GGA-PBEsol run on MgCdZnO₃ [P3m1] finished: lattice constant a = 3.340 Å, lattice constant c = 16.45 Å
GGA-PBEsol run on GaAlP₂ [P4̄m2] finished: lattice constant a = 3.857 Å, lattice constant c = 5.447 Å, density = 3.251 g/cm³, mean distance to the nearest neighbour = 2.361 Å, shortest distance from P to its first shell of neighbours = 2.360 Å, longest distance from P to its first shell of neighbours = 2.361 Å
GGA-PBEsol run on HfTaC₂ [P4/nmm] finished: lattice constant a = 3.195 Å, lattice constant c = 9.032 Å, density = 13.81 g/cm³, mean distance to the nearest neighbour = 2.222 Å; vs experiment: Ta0.5Hf0.5C (alloy, rock salt, Fm-3m): density 13.6 g/cm³ (X-ray diffraction)
GGA-PBEsol run on CoAu₂Ag [C2/m], under uniaxial strain of -0.8% in the [100] direction finished: lattice constant a = 9.054 Å, lattice constant b = 2.770 Å, lattice constant c = 5.011 Å, density = 15.06 g/cm³, mean distance to the nearest neighbour = 2.695 Å, shortest distance from Co to its first shell of neighbours = 2.680 Å